r²SCAN run on Sr2Pd3GaSi4 (P-4m2, No. 115) finished: resistivity × MFP, worst axis = 29.0 ×10⁻¹⁶ Ω m²
r²SCAN run on RuB2 contact to AlGaAs2(110) finished: γ_int = 1.10 J/m^2